Crystal	System	Method	Remark	Result
Be_Ga substitutional defect at the interface between Au(001) and GaAs(001)	1.56×10¹⁴/cm²	DFT-HSE06	a nearly equal site gives another shift; the reference site may not be converged; an idealized interface; the same calculation in r2SCAN failed its lab check on Si and Ge	segregation energy (from the interior of GaAs) -0.54 eV
Li as an interstitial at the interface of Si0.5Ge0.5 on Si(110)	1.19×10¹⁴ per cm²	DFT-r2SCAN	the alloy is an ordered stand-in	segregation energy (from the interior of Si) -0.08 eV; segregation energy (from the interior of Si0.5Ge0.5) 0.01 eV; partition energy (inside Si0.5Ge0.5 less inside Si) -0.09 eV
NiGe(010)/Ge(001) interface with Pt substituted for Ni	1.55×10¹⁴/cm²	DFT-r2SCAN	an idealized interface; this method failed its lab check	segregation energy (from the interior of NiGe) -0.31 eV
Pt in place of Ti at the interface of C54-TiSi2(111) on Si(001)	1.12×10¹⁴ per cm²	DFT-r2SCAN	another sort of site lies lower; an idealized interface; this method failed its lab check	segregation energy (from the interior of C54-TiSi2) -1.63 eV; shift of the electron barrier (doped less clean) 0.15 eV
interfacial sulfur impurity on silicon lattice sites, WSi2(110) on Si(001)	1.12×10¹⁴/cm²	DFT-r2SCAN	the reference site may not be converged; an idealized interface; this method failed its lab check	segregation energy (from the interior of Si) -2.28 eV; segregation energy (from the interior of WSi2) -2.62 eV; partition energy (inside WSi2 less inside Si) 0.34 eV